Computed values

At the r2SCAN level, monoclinic Cs3Ti8O16 (#8) (remark: the magnetic order is undecided) shows a maximum local magnetic moment of 0.37 Bohr magnetons and a magnetisation μ0M of 0.03 T.